First-principles data

## In3RuSc2 (space group P63/mmc, #194)
r2SCAN results
ħω_p: 2.13 eV
rms electron group velocity at E_F: 2.51 ×10⁵ m/s
electrical resistivity times electron MFP: 30.6 ×10⁻¹⁶ Ω m²
lowest plasma frequency ω_p: 2.13 eV
maximum Drude plasma frequency: 2.14 eV
ρλ product along the best axis: 29.1 ×10⁻¹⁶ Ω m²

## Al2Ag8Mg (space group C2/m, #12)
r2SCAN results
free-carrier plasma energy without interband screening: 7.09 eV
minimum unscreened ħω_p over polarizations: 6.60 eV
LSPR quality factor −ε′/ε″ (λ = 633 nm): 1.5
solar absorptance at zero transmittance: 21 %
luminous transmittance of a 10 nm thick film: 34 %
spectral width of the indefinite-permittivity range: 0.00 eV

## AlCrF6 (space group Fm-3m, #225)
r2SCAN+rVV10 results
maximum atom-resolved spin moment: 2.535 μ_B

## Mo2GaC (space group C2/m)
r2SCAN results
E_f: -0.1 eV atom⁻¹

## SnIn2Te (space group I-42d, #122)
G₀W₀@r2SCAN results
onset energy of fast electron-initiated impact ionization (G0W0): 4.22 eV
one-shot GW band gap adopted for the impact-ionization rate calculation: 0.23 eV
hole energy at the onset of rapid impact ionization from G₀W₀: 3.3 eV
G0W0 electron lifetime at 15 eV above the CBM: 0.45 fs

## La8Sb4AsSe3 (space group R-3m, #166)
r2SCAN+rVV10 results
density of states at the Fermi energy: 0.40 per eV per atom

## Ni2CoWMoSi4 (space group C2, #5), P = 8 GPa
HSE06 results
volume per atom: 13 Å^3/atom

## Zn11IrY (space group C2/m, #12)
r2SCAN results
Ir–Zn nearest-neighbor distance: 2.54 Å
NN Zn–Zn separation: 2.54 Å
Y–Zn nearest-neighbor distance: 3.11 Å

## SrSi7N10 (space group Pc, #7), Vac_{N} defect, 2a site at (0.63, 0.13, 0.3)
r2SCAN with HSE06 band edges results
remark: further charges may be stable
unpaired-electron count n_unp at a net charge of +3: 0.00
unpaired-electron count n_unp at a net charge of +1: 0.00
unpaired-electron count n_unp at a net charge of 0: 1
unpaired-electron count n_unp at a net charge of -1: 0.00
unpaired-electron count n_unp at a net charge of -2: 1
unpaired-electron count n_unp at a net charge of -3: 0.00

## NbSeF2 (space group Cmmm, #65)
r2SCAN+rVV10 results
theoretical E_g: 0.4 eV

## CuPdIrZr (space group Pmmm, #47)
r2SCAN results
(ρλ)_max (worst transport axis): 43.3 ×10⁻¹⁶ Ω m²

## Bi4Au3La3 (space group I-43d, #220), Te_{Bi} defect
r2SCAN+rVV10 with HSE06 band edges results
E(+/0) - E_VBM: 0.77 eV
E_CBM - E(+/0): 0.00 eV

## 1T-SnS2, nanosheet, 3-layer slab
r2SCAN+D3(BJ) results
energy of cleavage: 0.3 J m-2

## YCu2In (space group P63/mmc)
r2SCAN results
mean imaginary dielectric constant ε₂ due to interband transitions at wavelengths of 800 to 2500 nm: 27

## PtRu (space group P4/mmm, #123), [100]–[001] shear strain: +3.6%
r2SCAN results
min. optical phonon freq. at Γ (imag. as negative): 146.1 cm^-1

## ordered Mg0.5Zn0.5TiO3 (space group C2/c, #15)
r2SCAN results
splitting of the top two valence bands: 0.00 eV